Formula  Symmetry  Theory  Result
CaNiSe2  Cmcm  PBEsol  lowest optical phonon at the zone centre (negative if imaginary) -63.23 cm⁻¹
ZnSnSiO5  P-1  r²SCAN+rVV10  density 5.45 g/cm³; energy above competing phases 51 meV/atom; cohesive energy 5.28 eV/atom
P63/mmc Be(0001) on P42/mnm MgF2(100)  -  r²SCAN+rVV10  shortest distance across 1.69 Å; interface dipole 0.705 eV
C12H8O3S  P-1  r²SCAN+rVV10  elastic constant (C45) 0.1 GPa; elastic constant (C46) -0.7 GPa; elastic constant (C56) -0.1 GPa